Calculated properties

At the r2SCAN+rVV10 level, the tetragonal HfH2(101)/tetragonal CuBSe2(110) interface (remark: this method failed a lab check: work of separation) shows an interface separation energy of 1.14 J/m2.
At the r2SCAN+rVV10 level, the tetragonal CaO2(001)/orthorhombic BaTiO3(100) interface shows an interface separation energy of 0.74 J/m2, a minimum atom–atom distance between film and substrate of 1.93 Å and an interface dipole (ID) of -0.01 eV.